DFT results

r2SCAN gives HgMoO4 (mercuric molybdate) in Pmn21 a volume of the conventional unit cell (12 atoms) of 189.8 Å³. BEEF-vdW predicts that β-KrF2 in P42/mnm has a volume of the conventional unit cell of 133.5 Å³ and a number of formula units Z of 2.